optB88-vdW predicts that rock-salt PbS has a unit cell volume of 219.8 Å³ and a number of atoms in the cell of 8.

DFT-r2SCAN predicts that quaternary Heusler MnCoNiSn (space group F-43m) has a unit cell volume of 220.3 Å³ and a number of atoms in the cell of 16.

DFT-r2SCAN gives the barium lanthanum aluminum oxide BaLaAl2O6 (space group Fm-3m, No. 225) a unit cell volume of 455.5 Å³ and a number of atoms in the cell of 40.

r2SCAN+rVV10 predicts that the barium silicide BaSi3 (space group C2/m, No. 12) has a unit cell volume of 389.6 Å³ and a number of atoms in the cell of 16.